formula & symmetry & system & functional & coefficient of the T-linear term in the electronic heat capacity [mJ/(mol K²)] & lab value \\
\hline
TiRh3 & P63/mmc & - & PBEsol+DMFT & 8.696 & TiRh3 (Pm-3m): Sommerfeld coefficient = 11.4 mJ/(mol K²) (low-temperature specific heat) \\
La$_{2}$Ir$_{3}$NiP$_{4}$ & P$\bar{4}$m2, no. 115 & - & PBEsol+DMFT & 14.02 & - \\
Ti$_{2}$VCN$_{2}$ & Cm, no. 8 & - & PBEsol+DMFT & 17.250 & - \\
CuPt4Pd3 & Fmmm & - & PBEsol+DMFT & 25.144 & - \\
Sc$_{2}$CoAl$_{8}$ & P4/mmm, no. 123 & - & PBEsol+DMFT & 10.03 & - \\
BaIrRh$_{2}$In$_{4}$ & R$\bar{3}$m, no. 166 & +1.5% biaxial strain in the (11-20) plane & PBEsol+DMFT & 11.040 & - \\
Pt$_{5}$Pd$_{2}$Zn & I4/mmm, no. 139 & - & PBEsol+DMFT & 16.648 & - \\
YFe2Ge2 & I4/mmm & +0.75% biaxial strain in the (001) plane & PBEsol+DMFT & 19.400 & unstrained YFe2Ge2 (ThCr2Si2 type, I4/mmm): Sommerfeld coefficient = 100 mJ/(mol K²) (heat capacity) \\